First-principles data

[GGA-PBEsol] tetragonal NpCo2Ge2 (I4/mmm, tetragonal): unit cell volume = 152.0 Å³, number of atoms in the cell = 10
[r²SCAN] Cu2Cd Laves phase (P63/mmc): volume of the unit cell (12 atoms) = 171.5 Å³
[SevenNet-l3i5 (machine-learned potential)] tetragonal Cd2TeSe (P-4m2, tetragonal): cell volume V = 132.2 Å³, number of formula units Z = 1
[GGA-PBEsol] cubic Na2LiRhH6 (Fm-3m, cubic): cell volume = 371.6 Å³, number of atoms in the cell = 40
[GGA-PBEsol] Sc2Ga2Al3N7 (Cm): unit cell volume (Z = 2) = 267.2 Å³
[r²SCAN] orthorhombic BaAuAgSn2 (F222, orthorhombic): unit-cell volume = 536.3 Å³, number of formula units Z = 4
[SevenNet-0 (machine-learned potential)] SrSc2O4 (Ama2): unit cell volume (Z = 4) = 493.7 Å³, volume per atom = 17.63 Å³
[r²SCAN] cubic niobium mononitride (F-43m, cubic): cell volume (Z = 28) = 653.0 Å³, volume per atom = 11.66 Å³